Task: estimate the r2SCAN+U+rVV10 result for Mn₃O₅(OH) in Cm, #8.
Answer: net moment 4.0 μB per formula unit